Simulation summary

With r2SCAN meta-GGA, we obtain for amorphous Ca-Zr-Mg-P (20 at.% Zr, 16 at.% Mg and 5 at.% P, balance Ca) (remark: a learned potential made the glass; the alloy has partly unmixed) a states at Fermi level of 0.99 per eV per atom and a bare Sommerfeld coefficient of 2.8 ×10⁻⁴ k_B/K per atom. Calculations on Sm3Os (No. 62) with r2SCAN meta-GGA (remark: 4f levels left out) yield a states at Fermi level of 0.74 per eV per atom, an unenhanced Sommerfeld coefficient of 7.04 mJ/(mol K²), a density of 9.42 g/cm³ and a states at Fermi level with spin-orbit coupling of 0.76 per eV per atom. With r2SCAN meta-GGA, we obtain for amorphous W4N (remark: a learned potential made the glass) a states at Fermi level of 0.53 per eV per atom and a bare Sommerfeld coefficient of 1.4 ×10⁻⁴ k_B/K per atom. With r2SCAN meta-GGA, we obtain for SmZn (No. 221) a states at Fermi level of 1.10 per eV per atom, an unenhanced Sommerfeld coefficient of 5.20 mJ/(mol K²), a density of 7.56 g/cm³ and a net moment without 4f moments of 0.21 μB per formula unit. Calculations on amorphous Mo-W (49 at.% W, balance Mo) with r2SCAN meta-GGA (remark: a learned potential made the glass; some cells are partly ordered) yield a states at Fermi level of 0.77 per eV per atom and a bare Sommerfeld coefficient of 2.2 ×10⁻⁴ k_B/K per atom. With r2SCAN+U, we obtain for KCr2ThO8 (C2) a states at Fermi level of 0.39 per eV per atom, an unenhanced Sommerfeld coefficient of 11.0 mJ/(mol K²), a density of 3.78 g/cm³, a formation energy with spin-orbit coupling of -2.388 eV/atom and a states at Fermi level with spin-orbit coupling of 0.39 per eV per atom. With r2SCAN+rVV10, we obtain for Cs2NaPuAt6 (Fm-3m) a states at Fermi level of 1.05 per eV per atom, an unenhanced Sommerfeld coefficient of 24.7 mJ/(mol K²), a density of 6.02 g/cm³ and a formation energy with spin-orbit coupling of -1.216 eV/atom. With r2SCAN meta-GGA, we obtain for Sm6Co2Ga (No. 71) a states at Fermi level of 0.65 per eV per atom, an unenhanced Sommerfeld coefficient of 13.86 mJ/(mol K²), a density of 7.78 g/cm³ and a net moment without 4f moments of 0.00 μB per formula unit. With r2SCAN meta-GGA, we obtain for DyMnSi (No. 62) a states at Fermi level of 0.73 per eV per atom, an unenhanced Sommerfeld coefficient of 5.13 mJ/(mol K²), a density of 7.16 g/cm³ and a net moment without 4f moments of 0.00 μB per formula unit. Calculations on Tb2Mg (No. 139) with r2SCAN meta-GGA yield a states at Fermi level of 0.95 per eV per atom, an unenhanced Sommerfeld coefficient of 6.72 mJ/(mol K²), a density of 6.46 g/cm³ and a net moment without 4f moments of 0.81 μB per formula unit. With r2SCAN+U, we obtain for Sr3TiTa2O9 (No. 12) a states at Fermi level of 0.14 per eV per atom, an unenhanced Sommerfeld coefficient of 5.0 mJ/(mol K²), a density of 7.00 g/cm³ and a formation energy with spin-orbit coupling of -3.341 eV/atom. Calculations on amorphous Mo-N-Ti (33 at.% N and 20 at.% Ti, balance Mo) with r2SCAN meta-GGA (remark: a learned potential made the glass) yield a states at Fermi level of 0.52 per eV per atom and a bare Sommerfeld coefficient of 1.4 ×10⁻⁴ k_B/K per atom. With r2SCAN meta-GGA, we obtain for amorphous Zr-Ni (33.3 at.% Ni, balance Zr) (remark: a learned potential made the glass) a states at Fermi level of 0.96 per eV per atom and a bare Sommerfeld coefficient of 2.8 ×10⁻⁴ k_B/K per atom.